r2SCAN gives La$_2$Ir$_2$Al in Immm a bulk modulus B$_0$ of 104 GPa.

HSE06 + SOC gives In0.1875Ga0.8125P/In0.5Al0.5P on GaAs(001) a conduction-band offset (In$_{0.5}$Al$_{0.5}$P minus In$_{0.1875}$Ga$_{0.8125}$P) of -0.050 eV, a valence-band offset (In$_{0.1875}$Ga$_{0.8125}$P minus In$_{0.5}$Al$_{0.5}$P) of 0.401 eV, a calculated E$_g$(In$_{0.1875}$Ga$_{0.8125}$P) of 1.849 eV and a calculated E$_g$(In$_{0.5}$Al$_{0.5}$P) of 2.199 eV.

HSE06 predicts that BaNb$_6$O$_{16}$ in Amm2 (remark: doubtful) has a direction-averaged hole mass m$_h$ (harmonic mean) of 2.198 m₀.

MS-B86bl gives Co$_3$Si in P6$_3$/mmc (uniaxial strain ε = +2.4% along [0001]) a DOS near E$_F$ (about ±0.2 eV) of 0.824 states/eV per atom, an E$_{strain}$ of 7.860 meV atom⁻¹ and an axial stress under uniaxial loading (tensile positive) of 10.29 GPa.

BEEF-vdW predicts that Sn$_2$S$_3$Te in P$\bar{3}$m1 has a V/N of 28.3 Å³ per atom.

r2SCAN predicts that CaHf4Ir5 in P4/mmm has a plasma frequency ω$_p$ of 4.54 eV, an rms Fermi velocity ⟨v_F²⟩^(1/2) of 5.03 ×10⁵ m/s, a ρλ of 12.6 ×10⁻¹⁶ Ω m², a minimum unscreened plasma frequency of 3.89 eV, a highest plasma frequency ω$_p$ in any direction of 4.83 eV and a ρ$_{0λ}$ along the best axis of 11.1 ×10⁻¹⁶ Ω m².

r2SCAN+U gives LaZnNiFeO$_6$ in Cm a magnetisation μ$_{0M}$ of 0.55 T and a spin polarization at the Fermi level of 100 %.

r2SCAN gives ScMg$_5$Ga$_6$ in Immm a scandium 3d density of states at the Fermi energy per eV per scandium atom of 0.82, a gallium 4s density of states at the Fermi energy per eV per gallium atom of 0.072 and a gallium 4p density of states at the Fermi energy per eV per gallium atom of 0.37.

r2SCAN predicts that Ca$_2$Pt$_3$CuAl$_4$ in P$\bar{4}$m2 has a first-neighbor distance r(Cu–Al) of 2.47 angstrom, a first-neighbor distance r(Pt–Al) of 2.47 angstrom and a first-neighbor distance r(Ca–Al) of 3.26 angstrom.

r2SCAN+rVV10 gives C$_{12}$H$_{16}$ClN$_5$O$_2$S in P$\bar{1}$ a per-atom electron population of the occupied N(2p) states of 3.3, a centroid of the occupied N 2p PDOS (E$_{VBM}$ = 0) of -5.65 eV, a per-atom electron population of the occupied S(3p) states of 2.7, a centroid of the occupied S 3p PDOS (E$_{VBM}$ = 0) of -4.54 eV, a per-atom electron population of the occupied Cl(3p) states of 5.7 and a centroid of the occupied Cl 3p PDOS (E$_{VBM}$ = 0) of -1.33 eV.

r2SCAN+rVV10 with HSE06 band edges predicts that calcium fluoride (110) with a nickel(111) overlayer has an electron Schottky barrier of 4.32 eV.

r2SCAN gives Zr5SnSi2 in I4/mcm a resistivity–mean free path product along the worst axis of 26.4 ×10⁻¹⁶ Ω m².

r2SCAN gives Sc2HfTe4 in Cmmm a DOS near E$_F$ (about ±0.2 eV) of 0.596 states/eV per atom.

r2SCAN gives Co and Ru on each other's sites in Ca$_2$CoRu$_3$B$_4$ in P$\bar{4}$m2 (charge: 0) a formation energy of a close antisite pair of -0.32 eV.

r2SCAN+rVV10 predicts that Ba$_3$Te$_2$ in R$\bar{3}$m has a bulk modulus B$_0$ of 21 GPa.

PBEsol predicts that Zr$_8$Co$_3$Cu in C222 ((010) in-plane biaxial strain of -1%) has a V/N of 17.6 Å³ per atom.